r2SCAN+U run on VMn2O5 (C2/c, #15) finished: energy separation to the next valence band of the same spin = 0.13 eV
DFT (r2SCAN) run on Cd2ZnO3 (Imm2), at 300 K finished: a-axis phonon thermal conductivity κph = 12 W/m·K, phonon thermal conductivity along b = 9.0 W/m·K, κL,c = 9.9 W/m·K
r2SCAN and r2SCAN+rVV10 run on ordered Mg0.5Cd0.5Se (P3m1, #156) (remark: signs depend on the cell's orientation) finished: ionic contribution to the Pockels coefficient r22 = 0.62 pm/V, ionic contribution to the Pockels coefficient r33 = -0.33 pm/V, ionic contribution to the Pockels coefficient r13 = -0.35 pm/V, ionic contribution to the Pockels coefficient r51 = -0.24 pm/V
r2SCAN with HSE06 band edges run on iron diarsenide (FeAs2) (Pnnm, #58), S(As) center, at the chemical potential limit most favorable to the defect (remark: further charges may be stable) finished: defect formation energy E^f for a mid-gap Fermi level = 0.31 eV
MS-PBEl run on infinite-layer CuCaO2, Cd(Cu) center, 1 out of 8 finished: DOS near EF (about ±0.4 eV) = 0.154 states/eV per atom
DFT (r2SCAN) run on Ga4RuNi3 (P4/mmm, #123) finished: ε″ (interband, 0.5 eV) = 45, ε″ (interband, 0.75 eV) = 31, ε″ (interband, 1 eV) = 28, ε″ (interband, 1.25 eV) = 16, ε″ (interband, 1.5 eV) = 15, ε″ (interband, 2 eV) = 16
r2SCAN+SOC run on Rh2NiCo (P4/mmm, #123) finished: MAE density = 1.88 MJ/m³, magnetic anisotropy ΔE = 0.29 meV per magnetic atom, μ₀H_K = 4.2 T, magnetic hardness parameter = 1.38, theoretical maximum energy product = 248 kJ/m³, spin part of the magnetisation = 1.12 T
MACE-MPA-0 (machine-learned potential) run on Zn2Cd2S3Te (R3m, #160), biaxially strained by -2% in the (0001) plane finished: frequency of the lowest Γ-point optical mode (negative values denote imaginary frequencies) = 24.76 cm^-1
r2SCAN+rVV10 with HSE06 band edges run on Ca4Sb2O(001) (I4/mmm)/CaCl2(100) (Pnnm), lattice match 2 finished: VBO (film − the substrate) = 3.65 eV, CBO (film − the substrate) = -2.03 eV
SCAN run on Au3SbSe4 (P-43m, #215) finished: volume per atom = 23 Å3/atom
r2SCAN+rVV10 with HSE06 band edges run on ZnCu2GeTe3S (Cm, #8), Mg(Cu) center finished: E(+/0) - E_VBM = 0.47 eV, E_CBM - E(+/0) = 0.02 eV
DFT (r2SCAN) run on cubic perovskite barium ruthenate finished: theoretical band-gap energy = 0.0 eV
DFT (r2SCAN) run on Sc2Sr2B4O11 (P-1, #2) finished: volume per atom = 11 Å3/atom
DFT (r2SCAN) run on Ca2Pd5Zn4 (Fmmm) finished: Ca 3d projected DOS at the Fermi level (states/eV per Ca atom) = 0.34, Pd 4d projected DOS at the Fermi level (states/eV per Pd atom) = 0.15, Zn 3d projected DOS at the Fermi level (states/eV per Zn atom) = 0.009
hybrid DFT (HSE06) run on KNd(SO4)2·H2O (P21/c, #14), N(O) center, at (0.3, 0.54, 0.53) on a 4e lattice site (remark: 4f levels left out) finished: E(+/0) - E_VBM = 2.41 eV, E_CBM - E(+/0) = 5.12 eV, E(0/−) - E_VBM = 3.45 eV, E_CBM - E(0/−) = 4.08 eV
DFT (r2SCAN) run on WPd12In3 (P4/mmm) finished: shortest Pd–Pd bond length = 2.71 Å, shortest W–Pd distance = 2.71 Å, shortest Pd–In distance = 2.78 Å